## YPt2Ge (Pnma)
DFT (r2SCAN) results
volume of the conventional unit cell: 291.7 Å³
number of formula units Z: 4

## InGa2AlP4 (Pm, #6)
PET-OMAD-S (machine-learned potential) results
volume of the conventional unit cell: 171.8 Å³
number of formula units Z: 1
volume per atom: 21.48 Å³

## Rb3CaCr2Br9 (P-3m1, #164)
r2SCAN+U+rVV10 results
volume of the conventional unit cell: 464.5 Å³
number of atoms in the cell: 15

## HfSSe (Cm, #8)
PBE+D3(BJ) results
volume of the conventional unit cell (18 atoms): 413.4 Å³
volume per atom: 22.97 Å³

## Sr3Al (P4/mmm, #123)
DFT-PBEsol results
volume of the conventional unit cell (Z = 1): 161.4 Å³
volume per atom: 40.35 Å³

## NbWMo4 (Cmm2, #35)
hybrid DFT (HSE06) results
volume of the conventional unit cell (Z = 2): 189.8 Å³
volume per atom: 15.81 Å³

## MgS (F-43m)
DFT-PBE results
volume of the conventional unit cell (8 atoms): 184.5 Å³

## CsScHf3Zr8N16 (R-3m, #166)
DFT (r2SCAN) results
volume of the conventional unit cell (hexagonal axes): 1442 Å³
number of atoms in the cell: 87

## InGa2P2As (Imm2, #44)
DFT-PBE results
volume of the conventional unit cell: 285.0 Å³
number of formula units Z: 2

## LuTi5Al3 (P-6m2, #187)
DFT (r2SCAN) results
volume of the conventional unit cell (18 atoms): 320.0 Å³

## Mg2CuGa4 (P4/mmm)
DFT (r2SCAN) results
volume of the conventional unit cell: 119.4 Å³
number of atoms in the cell: 7

## ordered Hf0.5Zr0.5O2 (Cmmm, #65)
LAK results
volume of the conventional unit cell (12 atoms): 154.6 Å³

## Sc4SiGeS2 (Cmmm, #65)
PET-MAD-S 1.6 (machine-learned potential) results
volume of the conventional unit cell: 309.7 Å³
number of formula units Z: 2

## GdSH (P-6m2, #187)
SCAN+rVV10 results
volume of the conventional unit cell: 46.23 Å³
number of atoms in the cell: 3

## RbAlS2 (Immm, #71)
DFT (r2SCAN) results
volume of the conventional unit cell: 462.6 Å³
number of atoms in the cell: 16

## Cu2Bi2HfO4SeS (Cmcm, #63)
DFT (r2SCAN) results
volume of the conventional unit cell (44 atoms): 654.5 Å³

## Pb2IrO4 (P4/mmm, #123)
DFT (r2SCAN) results
remark: doubtful: a missing or small moment may come from starting with too little spin, or none
volume of the conventional unit cell (Z = 1): 114.6 Å³

## CsAuBr3 (Pm-3m)
DFT (r2SCAN) results
volume of the conventional unit cell: 158.2 Å³
number of atoms in the cell: 5

## Mg3Ag2P2Te (P4/mmm, #123)
DFT (r2SCAN) results
volume of the conventional unit cell: 159.2 Å³
number of formula units Z: 1
volume per atom: 19.90 Å³

## antimony telluride (C2/m, #12)
rev-vdW-DF2 results
volume of the conventional unit cell (Z = 4): 659.8 Å³

## Ni21InB20 (Pm-3m, #221)
DFT (r2SCAN) results
volume of the conventional unit cell (Z = 1): 359.9 Å³

## BaWSe4 (I41/amd, #141)
DFT-PBEsol results
volume of the conventional unit cell (Z = 4): 839.0 Å³

## VSi3C4 (Cm, #8)
DFT (r2SCAN) results
volume of the conventional unit cell (16 atoms): 171.8 Å³
volume per atom: 10.74 Å³

## ordered TiSi0.75Ge0.25 (Fmmm, #69)
DFT (r2SCAN) results
volume of the conventional unit cell: 475.2 Å³
number of atoms in the cell: 32